pyrochlore Lu2Ge2O7 (at T = 600 K) was studied in DFT-r2SCAN, where its lattice thermal conductivity equals 2.5 W/(m·K), its phonon thermal conductivity of the isotopically pure crystal equals 2.5 W/(m·K), its lattice thermal conductivity at a crystallite size of 100 nm equals 2.2 W/(m·K), its lattice thermal diffusivity αL equals 0.72 mm²/s, its volumetric heat capacity at constant volume equals 3.54 MJ/(m³ K) and its heat-capacity-weighted relative anharmonic linewidth (% of phonon frequency) equals 6.0. Sc3GaO6 (space group Cmc2_1, no. 36) (at T = 600 K) was studied in DFT-r2SCAN, where its κL along a equals 2.8 W/(m·K), its lattice thermal conductivity along the b axis equals 2.1 W/(m·K) and its lattice thermal conductivity κl in the c direction equals 3.1 W/(m·K).